First-principles data

* (1 1 0) Fe$_2$HfF$_8$ surface (I$\bar{4}$2m), slab thickness = 7.0 Å: HISS largest local magnetic moment (spin contribution) 3.575 μB
* VO$_2$ (vanadium dioxide) (P$\bar{1}$), (0 1 0) surface, slab thickness = 5.0 Å: HSE06 largest local magnetic moment (spin contribution) 1.538 μB
* LaMnSbO$_6$ (P312), (10$\bar{1}$0) plane strained biaxially by -3%, remaining dimensions unchanged: HSE06 largest local magnetic moment (spin contribution) 2.699 μB, strain energy 26.71 meV atom⁻¹, average in-plane stress (tensile positive) -11.55 GPa
* Mg$_2$CoPN$_4$ (I$\bar{4}$2m): MS-B86bl largest local magnetic moment (spin contribution) 2.551 μB